| crystal | space group | case | functional | remark | result | lab value |
|---|---|---|---|---|---|---|
| Sc₄ZrN₅ | Immm | - | r²SCAN | - | D_calc 4.93 g/cm3; energy above the lowest-energy combination of other phases 4 meV/atom; cohesive energy 6.74 eV atom⁻¹; total DOS at the Fermi energy 0.14 per eV per atom | - |
| glassy (Ta₂O₅)₀.₆₄₉(Ga₂O₃)₀.₁₅₃(HfO₂)₀.₁₉₈ | - | - | r2SCAN+rVV10 | a learned potential made the glass | material density 7.37 g/cm3 | - |
| CuIn₅Te₈ | C2 | - | r²SCAN | - | D_calc 5.63 g/cm3; energy above the lowest-energy combination of other phases -7 meV/atom; cohesive energy 2.87 eV atom⁻¹ | - |
| half-Heusler TiCoSb | - | (001) biaxial strain, ε = -0.75% | GGA-PBEsol | - | D_calc 7.790 g/cm3; average distance from each atom to its closest neighbor 2.511 Å; d_min(Ti–first shell) 2.511 Å; d_max from Ti to its first coordination shell 2.511 Å; lattice strain perpendicular to the (001) planes 0.495 % | - |
| Cr₂SiOSe₄ | R3m | - | r2SCAN+rVV10 | - | D_calc 4.54 g/cm3; energy above the lowest-energy combination of other phases 52 meV/atom; cohesive energy 4.38 eV atom⁻¹ | - |
| ZnBe₄Te₅ | P3m1 | - | r²SCAN | - | D_calc 5.16 g/cm3; energy above the lowest-energy combination of other phases 20 meV/atom; cohesive energy 3.27 eV atom⁻¹ | - |
| Nb₆SnBi | Pm3̄ | - | r²SCAN | - | D_calc 9.70 g/cm3; energy above the lowest-energy combination of other phases -2 meV/atom; cohesive energy 5.66 eV atom⁻¹; total DOS at the Fermi energy 1.15 per eV per atom | - |
| Mg₃Ga₂Se₆ | R3 | - | r2SCAN+U | - | D_calc 3.90 g/cm3; energy above the lowest-energy combination of other phases 44 meV/atom | - |
| Li₃FeO₄ | P2/c | - | r2SCAN+U | - | D_calc 3.57 g/cm3; energy above the lowest-energy combination of other phases -17 meV/atom | - |
| MnP-type RhSb | - | - | r²SCAN | - | D_calc 10.01 g/cm3; energy above the lowest-energy combination of other phases -54 meV/atom; cohesive energy 4.52 eV atom⁻¹; total DOS at the Fermi energy 0.37 per eV per atom | density = 10.27 g/cm³ (MnP type, bracketed value, consistent with X-ray cell) |
| BaMg₃Se₄ | P6₃/mmc | - | HSE | - | D_calc 4.606 g/cm3; average distance from each atom to its closest neighbor 2.824 Å; length of lattice vector a 4.036 Å; lattice constant c 26.89 Å; average of the 6 shortest interatomic distances from the Mg site 2.784 Å | - |
| Hf3TiN2 | Amm2 | - | r²SCAN | - | D_calc 11.59 g/cm3; energy above the lowest-energy combination of other phases 35 meV/atom; cohesive energy 6.91 eV atom⁻¹; total DOS at the Fermi energy 0.42 per eV per atom | - |
| Ba2CaCu2Si2 | P-3m1 | - | r2SCAN+rVV10 | - | D_calc 4.26 g/cm3; cohesive energy 3.87 eV atom⁻¹ | - |
| LaRhPdSnSb | P4/nmm | - | r²SCAN | - | D_calc 8.79 g/cm3 | - |
| Sr₃Nb₂CS₄ | P312 | - | r²SCAN | - | D_calc 4.51 g/cm3; energy above the lowest-energy combination of other phases 123 meV/atom; cohesive energy 5.51 eV atom⁻¹; total DOS at the Fermi energy 0.17 per eV per atom | - |
| Ca4SmO(BO3)3 | Cm | - | r²SCAN | - | D_calc 3.69 g/cm3; energy above the lowest-energy combination of other phases -3 meV/atom | - |
| La₁₂Ni₆Te | Im3̄ | - | r²SCAN | - | D_calc 6.56 g/cm3 | - |
| alpha-PbO2-type SnO₂ | - | - | r²SCAN | - | D_calc 7.03 g/cm3; energy above the lowest-energy combination of other phases 17 meV/atom; cohesive energy 4.83 eV atom⁻¹ | SnO2 (P42/mnm): cohesive energy = 330 kcal/mol, or 4.77 eV per atom; SnO2 (tetragonal, P42/mnm): density = 6.85 g/cm³ (298 K) |
| ordered Hg₀.₂₅Cd₀.₇₅Te | I4̄2m | - | r²SCAN | - | D_calc 6.162 g/cm3; average distance from each atom to its closest neighbor 2.840 Å; length of lattice vector a 6.561 Å; lattice constant c 13.12 Å; average of the 4 shortest interatomic distances from the Hg site 2.849 Å | - |
| a-Fe₈₂Nb₅B₁₃ | - | - | r²SCAN | a learned potential made the glass | material density 7.544 g/cm3; formation energy 0.075 eV atom⁻¹ | - |
| Sr₂ScGaO₅ | Ima2 | - | r2SCAN+rVV10 | - | D_calc 4.86 g/cm3; energy above the lowest-energy combination of other phases -27 meV/atom; cohesive energy 5.93 eV atom⁻¹ | - |
| HfThSi₂O₈ | I4̄m2 | - | r²SCAN | - | D_calc 6.819 g/cm3; average distance from each atom to its closest neighbor 1.738 Å; length of lattice vector a 6.877 Å; lattice constant c 6.123 Å; average nearest-neighbor distance around Th (CN = 8) 2.369 Å; average nearest-neighbor distance around Hf (CN = 8) 2.234 Å | - |
| Pt₂P₂S₃ | C2/c | - | r²SCAN | - | D_calc 6.48 g/cm3; energy above the lowest-energy combination of other phases 38 meV/atom; cohesive energy 4.37 eV atom⁻¹ | - |
| PdSe | P63/mmc | - | r2SCAN+rVV10 | - | D_calc 8.48 g/cm3; energy above the lowest-energy combination of other phases 69 meV/atom; cohesive energy 3.88 eV atom⁻¹; total DOS at the Fermi energy 0.46 per eV per atom | PdSe (P42/m): density = 7.8 g/cm³ |
| Li2CaGeSe4 | I-42m | - | r²SCAN | - | D_calc 3.98 g/cm3; energy above the lowest-energy combination of other phases 19 meV/atom; cohesive energy 3.64 eV atom⁻¹ | - |
| orthorhombic CaVO3 | Pnma | - | r2SCAN+U | - | D_calc 4.29 g/cm3; energy above the lowest-energy combination of other phases -3 meV/atom | density = 4.291 g/cm³ (perovskite type, X-ray cell volume) |
| Cr₂VO₆ | P4₂/mnm | - | r²SCAN | - | D_calc 4.84 g/cm3; energy above the lowest-energy combination of other phases 34 meV/atom; cohesive energy 5.55 eV atom⁻¹; total DOS at the Fermi energy 0.16 per eV per atom | - |
| glassy Sn₅Ge₂₂Sb₁₄Se₅₉ | - | - | r2SCAN+rVV10 | a learned potential made the glass | material density 4.79 g/cm3 | - |
| ordered CaZr₀.₅Ti₀.₅O₃ | C2/m | - | r²SCAN | - | D_calc 4.314 g/cm3; average distance from each atom to its closest neighbor 2.047 Å; length of lattice vector a 9.538 Å; b lattice parameter 5.586 Å; lattice constant c 5.559 Å; interaxial angle β in the conventional cell 125.0 degrees | - |
| Ti₂W₂Co₂CuAg | Pm | superlattice with a 2 + 2 repeat | GGA-PBEsol | - | D_calc 11.25 g/cm3; average distance from each atom to its closest neighbor 2.531 Å; length of lattice vector a 5.934 Å; b lattice parameter 3.150 Å; lattice constant c 11.88 Å; interaxial angle β in the conventional cell 90.31 degrees | - |
| MnPtAs | F-43m | - | r²SCAN | - | D_calc 10.04 g/cm3; energy above the lowest-energy combination of other phases 130 meV/atom; cohesive energy 4.43 eV atom⁻¹; total DOS at the Fermi energy 0.29 per eV per atom | - |
| Zr₃₆Ge₁₇SbN₁₈ | P6̄m2 | - | r²SCAN | - | D_calc 7.08 g/cm3; energy above the lowest-energy combination of other phases 142 meV/atom; cohesive energy 6.26 eV atom⁻¹; total DOS at the Fermi energy 0.38 per eV per atom | - |